Formula, Method, Unit cell volume [Å³], Number of atoms in the cell
half-Heusler MnIrSn, PBE, 232.1, 12